PET-OMAD-S (machine-learned potential) run on B4AsP3 (space group Cm, No. 8) finished: E_form = -0.31 eV/atom
RPA@r2SCAN run on HfSn2O6 (space group P-31m, No. 162) finished: E_form = -2.45 eV/atom
r2SCAN run on Li2SrGeS4 (space group I-42m, No. 121) finished: E_form = -1.46 eV/atom
r2SCAN+U run on CaNi2O4 (space group P2/c, No. 13) finished: E_form = -1.67 eV/atom
RPA@r2SCAN run on CsCN (space group R3m, No. 160) finished: E_form = -0.45 eV/atom; vs lab value: CsCN (Pm-3m): formation enthalpy = -27 kcal/mol (298 K)
PET-OMat-S (machine-learned potential) run on Sr2Ca3Ni2 (space group C2/m, No. 12) finished: E_form = -0.03 eV/atom
r2SCAN run on Sr2MnPd3Sb4 (space group P-4m2, No. 115) finished: E_form = -0.79 eV/atom
r2SCAN run on Mg3Zn3Mn2Mo7ON14 (space group P3m1, No. 156) finished: E_form = -0.82 eV/atom
r2SCAN run on Cs2Zn3PuF12 (space group R-3m, No. 166) finished: E_form = -3.04 eV/atom
AM05 run on Co2NbGe2 (space group P4/mbm) (remark: doubtful: it includes the strain energy of another functional's geometry) finished: E_form = -0.28 eV/atom
r2SCAN run on Hf2Al (space group I4/mcm) finished: E_form = -0.31 eV/atom
r2SCAN run on CaNb2In4 (space group I4/mmm, No. 139) finished: E_form = -0.24 eV/atom